Compound	Symmetry	Functional	Remark	Total spin moment [μB/formula unit]
Y2CoCdC	P4/mmm	DFT-r2SCAN	-	0.00
VO2(R)	-	DFT-PBEsol	-	0.99
half-Heusler ScPdSb	F-43m	DFT-r2SCAN	-	0.00
tetragonal Mo2Ag2CoAl3	P4mm	SCAN	another spin order may be lower	2.40